DFT results

Q: What does r2SCAN give for Mn3CrTa2 (space group R-3m)?
A: The log moment slope with log volume is 2.84 and the hydrostatic bulk modulus is 161 GPa.

Q: What does r2SCAN+U give for Cr3Ti4(PO4)6 (space group P-1)?
A: The log moment slope with log volume is 0.13 and the hydrostatic bulk modulus is 119 GPa.

Q: What does r2SCAN give for WCrFe (space group Imma)?
A: The log moment slope with log volume is 3.97 and the hydrostatic bulk modulus is 229 GPa.

Task: estimate the r2SCAN result for Mn2Fe7 (space group P-3m1).
Answer: log moment slope with log volume 0.55 and hydrostatic bulk modulus 140 GPa

Q: What does r2SCAN give for AlPt4Ni (space group Cmmm)?
A: The log moment slope with log volume is 0.89 and the hydrostatic bulk modulus is 238 GPa.

Q: What does r2SCAN give for CoSmAsO (space group P4/nmm) (remark: 4f moments left out)?
A: The log moment slope with log volume is 0.46 and the hydrostatic bulk modulus is 104 GPa.

Q: What does r2SCAN+rVV10 give for CoGd6Te2 (space group P-62m)?
A: The log moment slope with log volume is 0.13 and the hydrostatic bulk modulus is 58.6 GPa.

Q: What does r2SCAN give for ZnRu3La2 (space group R-3m)?
A: The log moment slope with log volume is 2.48 and the hydrostatic bulk modulus is 121 GPa.

Task: estimate the r2SCAN result for SnCo8Sc3 (space group P3m1).
Answer: log moment slope with log volume 0.77

Task: estimate the r2SCAN result for AlCo2 (space group Cmmm).
Answer: log moment slope with log volume 0.70 and hydrostatic bulk modulus 185 GPa

Q: What does r2SCAN give for Pt5Co (space group P4/mmm)?
A: The log moment slope with log volume is 0.92 and the hydrostatic bulk modulus is 253 GPa.

Task: estimate the r2SCAN result for HfZr3Mn8 (space group R3m).
Answer: log moment slope with log volume 1.43 and hydrostatic bulk modulus 78.1 GPa

Task: estimate the r2SCAN result for In3Co2Ca (space group Cmcm).
Answer: log moment slope with log volume 0.64 and hydrostatic bulk modulus 52.7 GPa

Q: What does r2SCAN give for AgFeZr4 (space group P4/mcc)?
A: The log moment slope with log volume is 5.89 and the hydrostatic bulk modulus is 99.1 GPa.

Q: What does r2SCAN give for LaHg2 (space group P6/mmm)?
A: The log moment slope with log volume is -2.81 and the hydrostatic bulk modulus is 51.6 GPa.

Task: estimate the r2SCAN result for ZnY5 (space group P4/mmm).
Answer: log moment slope with log volume 0.55 and hydrostatic bulk modulus 44.5 GPa

Q: What does r2SCAN+rVV10 give for Y4Se2S (space group R-3m)?
A: The log moment slope with log volume is -1.15 and the hydrostatic bulk modulus is 75.0 GPa.

Q: What does r2SCAN+rVV10 give for TaCr2S6 (space group C2/m)?
A: The log moment slope with log volume is 0.21 and the hydrostatic bulk modulus is 32.3 GPa.

Task: estimate the r2SCAN result for Ti2W2Mn (space group I4/mmm).
Answer: log moment slope with log volume 1.89 and hydrostatic bulk modulus 154 GPa

Task: estimate the r2SCAN+rVV10 result for CuC5O2N2H3Br (space group Pmc21).
Answer: log moment slope with log volume 0.03 and hydrostatic bulk modulus 21.4 GPa

Q: What does r2SCAN give for PtGdAs (space group P63/mmc)?
A: The log moment slope with log volume is 0.09 and the hydrostatic bulk modulus is 111 GPa.

Q: What does r2SCAN give for PtGd2 (space group Pnma)?
A: The log moment slope with log volume is 0.13 and the hydrostatic bulk modulus is 70.0 GPa.

Task: estimate the r2SCAN result for Ti3AuAl2 (space group Cmmm).
Answer: log moment slope with log volume 0.93 and hydrostatic bulk modulus 128 GPa

Q: What does r2SCAN give for FeGe2 (space group P42/mnm)?
A: The log moment slope with log volume is 9.15 and the hydrostatic bulk modulus is 98.7 GPa.

Task: estimate the r2SCAN result for Ti6CuGa2 (space group P-62m).
Answer: log moment slope with log volume 3.77 and hydrostatic bulk modulus 124 GPa

Q: What does r2SCAN give for InZrCo2 (space group Fm-3m)?
A: The log moment slope with log volume is 1.33 and the hydrostatic bulk modulus is 135 GPa.

Q: What does r2SCAN+U give for Sr4Fe3RuO12 (space group P4/mmm)?
A: The log moment slope with log volume is 0.23 and the hydrostatic bulk modulus is 165 GPa.

Task: estimate the r2SCAN result for CoVTi2 (space group P4/mmm).
Answer: log moment slope with log volume 2.23 and hydrostatic bulk modulus 126 GPa

Q: What does r2SCAN give for PtRhFeNb (space group Pmmm)?
A: The log moment slope with log volume is 1.23 and the hydrostatic bulk modulus is 230 GPa.

Q: What does r2SCAN give for Ti4NbZn (space group C2/m)?
A: The log moment slope with log volume is 5.46 and the hydrostatic bulk modulus is 120 GPa.

Q: What does r2SCAN give for Ir3Mn (space group Pmmn)?
A: The log moment slope with log volume is 1.22 and the hydrostatic bulk modulus is 278 GPa.

Task: estimate the r2SCAN result for EuCuGa3 (space group I4mm).
Answer: log moment slope with log volume 0.04 and hydrostatic bulk modulus 73.6 GPa